| Crystal | Symmetry | System | Method | Thermoelectric power (TEP) at 900 K with doping of 1e+18 per cubic centimetre [uV/K] | Thermoelectric power (TEP) at 900 K with doping of 1e+19 per cubic centimetre [uV/K] | Thermoelectric power (TEP) at 900 K with doping of 1e+20 per cubic centimetre [uV/K] | Thermoelectric power (TEP) at 900 K with doping of 1e+21 per cubic centimetre [uV/K] |
|---|---|---|---|---|---|---|---|
| monoclinic YZnF5 | C2/c | valence-band holes | HSE06 with spin–orbit coupling | 761 | 563 | 364 | 164 |